Computed values

r2SCAN meta-GGA run on Ca₄ZnO₅ (I4) (remark: signs depend on the cell's orientation) finished: linear EO (Pockels) coefficient r33 = -3.09 pm/V, linear EO (Pockels) coefficient r51 = 0.23 pm/V, linear EO (Pockels) coefficient r41 = 0.03 pm/V, linear EO (Pockels) coefficient r13 = 0.02 pm/V